* Ni<sub>3</sub>ZnN in Pm-3m: DFT (r2SCAN) volume 10.3 Å³ per atom